When C16H16Cl4N2O6U [P-1] is calculated with r2SCAN+rVV10, the mean Bader charge (N) is -1.35 e, the mean Bader charge (H) is 0.25 e, the mean Bader charge (U) is 2.88 e, the mean Bader charge (C) is 0.33 e, the mean Bader charge (O) is -1.13 e and the mean Bader charge (Cl) is -0.68 e.

When Ca3Co2O6 [C2/c] is calculated with r2SCAN+U, the mean Bader charge (Ca) is 1.58 e, the mean Bader charge (Co) is 1.43 e and the mean Bader charge (O) is -1.27 e.

We ran r2SCAN meta-GGA on YSc3Ni2 [Pmc21] and found that its mean Bader charge (Y) is 1.36 e, its mean Bader charge (Sc) is 1.24 e and its mean Bader charge (Ni) is -2.54 e.

When Sc4CoZn [C2/c] is calculated with r2SCAN meta-GGA, the mean Bader charge (Sc) is 1.20 e, the mean Bader charge (Co) is -2.47 e and the mean Bader charge (Zn) is -2.33 e.

When Y2Ir3Al5 [Cmc21] is calculated with r2SCAN meta-GGA, the mean Bader charge (Y) is 1.68 e, the mean Bader charge (Ir) is -3.78 e and the mean Bader charge (Al) is 1.59 e.

When CsP2AtO8 [C2/m] is calculated with r2SCAN meta-GGA, the mean Bader charge (Cs) is 0.93 e, the mean Bader charge (P) is 3.85 e, the mean Bader charge (At) is 3.03 e and the mean Bader charge (O) is -1.46 e.

When SrTi3(BO3)4 [C2] is calculated with r2SCAN+U, the mean Bader charge (Sr) is 1.67 e, the mean Bader charge (Ti) is 2.24 e, the mean Bader charge (B) is 2.42 e and the mean Bader charge (O) is -1.51 e.

We ran r2SCAN meta-GGA on Y3PdZn3Si2 [P-62m] and found that its mean Bader charge (Y) is 1.63 e, its mean Bader charge (Pd) is -1.34 e, its mean Bader charge (Zn) is -0.13 e and its mean Bader charge (Si) is -1.58 e.

We ran r2SCAN+U on Sr3Hf2VO9 [C2/m] and found that its mean Bader charge (Sr) is 1.63 e, its mean Bader charge (Hf) is 2.66 e, its mean Bader charge (V) is 2.25 e and its mean Bader charge (O) is -1.39 e.

When CaFe2Al3 [Cmcm] is calculated with r2SCAN meta-GGA, the mean Bader charge (Ca) is 1.36 e, the mean Bader charge (Fe) is -1.74 e and the mean Bader charge (Al) is 0.71 e.

We ran r2SCAN+rVV10 on PdRh3Te8 [C2/m] and found that its mean Bader charge (Pd) is -0.19 e, its mean Bader charge (Rh) is -0.21 e and its mean Bader charge (Te) is 0.10 e.

When LaPd4Au [Cmmm] is calculated with r2SCAN meta-GGA, the mean Bader charge (La) is 1.74 e, the mean Bader charge (Pd) is -0.32 e and the mean Bader charge (Au) is -0.48 e.

When Sr2Au3Zn4Sn [P-4m2] is calculated with r2SCAN meta-GGA, the mean Bader charge (Sr) is 1.44 e, the mean Bader charge (Au) is -1.11 e, the mean Bader charge (Zn) is 0.15 e and the mean Bader charge (Sn) is -0.14 e.

We ran r2SCAN meta-GGA on LaNiSb3 [Pbcm] and found that its mean Bader charge (La) is 1.50 e, its mean Bader charge (Ni) is -0.25 e and its mean Bader charge (Sb) is -0.42 e.

When Sr3Pt4In2 [C2/m] is calculated with r2SCAN meta-GGA, the mean Bader charge (Sr) is 1.39 e, the mean Bader charge (Pt) is -1.20 e and the mean Bader charge (In) is 0.31 e.

When CaYSc2S4 [P2/m] is calculated with r2SCAN meta-GGA, the mean Bader charge (Ca) is 1.41 e, the mean Bader charge (Y) is 1.76 e, the mean Bader charge (Sc) is 1.65 e and the mean Bader charge (S) is -1.62 e.

We ran r2SCAN meta-GGA on Sr8Pt2Au [C2/m] and found that its mean Bader charge (Sr) is 0.97 e, its mean Bader charge (Pt) is -2.66 e and its mean Bader charge (Au) is -2.41 e.

We ran r2SCAN+rVV10 on C12H8MnN2Se3Sn [P-1] and found that its mean Bader charge (N) is -1.37 e, its mean Bader charge (H) is 0.09 e, its mean Bader charge (Mn) is 1.26 e, its mean Bader charge (Sn) is 1.28 e, its mean Bader charge (C) is 0.17 e and its mean Bader charge (Se) is -0.84 e.

When PbGaTeO6 [P-31c] is calculated with r2SCAN meta-GGA, the mean Bader charge (Pb) is 1.82 e, the mean Bader charge (Ga) is 2.02 e, the mean Bader charge (Te) is 3.40 e and the mean Bader charge (O) is -1.21 e.

We ran r2SCAN meta-GGA on PaNH2 [Pmmn] and found that its mean Bader charge (Pa) is 2.51 e, its mean Bader charge (N) is -1.51 e and its mean Bader charge (H) is -0.50 e.

When Sc11Sb3O24 [P1] is calculated with r2SCAN meta-GGA, the mean Bader charge (Sc) is 2.12 e, the mean Bader charge (Sb) is 3.07 e and the mean Bader charge (O) is -1.36 e.

We ran r2SCAN+rVV10 on C2H14B2N2 [P21/c] and found that its mean Bader charge (C) is 0.29 e, its mean Bader charge (H) is -0.12 e, its mean Bader charge (B) is 1.99 e and its mean Bader charge (N) is -1.43 e.

We ran r2SCAN meta-GGA on AgAu7 [Fm-3m] and found that its mean Bader charge (Ag) is 0.30 e and its mean Bader charge (Au) is -0.04 e.

We ran r2SCAN meta-GGA on BaIn3Al [I4mm] and found that its mean Bader charge (Ba) is 1.25 e, its mean Bader charge (In) is -0.54 e and its mean Bader charge (Al) is 0.37 e.

When SmIr4B4 [P42/n] is calculated with r2SCAN meta-GGA, the mean Bader charge (Sm) is 1.77 e, the mean Bader charge (Ir) is -0.60 e and the mean Bader charge (B) is 0.16 e.

We ran r2SCAN meta-GGA on Ca2Ir3ZnSi4 [P-4m2] and found that its mean Bader charge (Ca) is 1.41 e, its mean Bader charge (Ir) is -2.06 e, its mean Bader charge (Zn) is 0.20 e and its mean Bader charge (Si) is 0.79 e.

When CuCdF6 [R-3] is calculated with r2SCAN meta-GGA, the mean Bader charge (Cu) is 1.84 e, the mean Bader charge (Cd) is 1.62 e and the mean Bader charge (F) is -0.58 e.

We ran r2SCAN meta-GGA on Ca2Ag2Si [Immm] and found that its mean Bader charge (Ca) is 1.37 e, its mean Bader charge (Ag) is -0.85 e and its mean Bader charge (Si) is -1.04 e.

We ran r2SCAN meta-GGA on CaRu6As4 [P-6m2] and found that its mean Bader charge (Ca) is 1.39 e, its mean Bader charge (Ru) is -0.08 e and its mean Bader charge (As) is -0.22 e.

When Tl2Zn(H2P2O7)2·2H2O [P-1] is calculated with r2SCAN meta-GGA, the mean Bader charge (Tl) is 0.88 e, the mean Bader charge (Zn) is 1.47 e, the mean Bader charge (H) is 0.66 e, the mean Bader charge (P) is 3.87 e and the mean Bader charge (O) is -1.50 e.

We ran r2SCAN+rVV10 on Na6GeI8 [Fm-3m] and found that its mean Bader charge (Na) is 0.87 e, its mean Bader charge (Ge) is 0.78 e and its mean Bader charge (I) is -0.75 e.

When Rb3KCe2Se6 [C2/m] is calculated with r2SCAN+rVV10, the mean Bader charge (Rb) is 0.79 e, the mean Bader charge (K) is 0.79 e, the mean Bader charge (Ce) is 1.86 e and the mean Bader charge (Se) is -1.15 e.